Computed values

## Sr2Cu3ZnSn4 (space group P-4m2, tetragonal), neutral Sn-site vacancy (site 1 of 3), simulation box of 30 atoms
r²SCAN results
average outward displacement of the defect's nearest neighbors: 0.056 Å
displacement d_max of the most displaced host atom: 0.116 Å

## In7N2PAs4 (space group Imm2, orthorhombic), neutral In-site vacancy (site 5 of 7), simulation box of 28 atoms
r²SCAN results
remark: doubtful: a label or description may not fit the structure that was computed
average outward displacement of the defect's nearest neighbors: 0.085 Å

## La3Cu4P4O2 (space group I4/mmm, tetragonal), neutral P-site vacancy (5-fold site), simulation box of 26 atoms
r²SCAN results
average outward displacement of the defect's nearest neighbors: 0.111 Å
displacement d_max of the most displaced host atom: 0.173 Å

## CaRuIrSi2 (space group I-4m2, tetragonal), neutral Si-on-Ru antisite, simulation box of 25 atoms
r²SCAN results
average outward displacement of the defect's nearest neighbors: 0.096 Å
displacement d_max of the most displaced host atom: 0.097 Å